First-principles data

- Au5 Mo1 (P2/m, no. 10): PBEsol minimum distance from Mo to its nearest neighbors 2.788 Å, longest Mo bond length in the first coordination shell 2.938 Å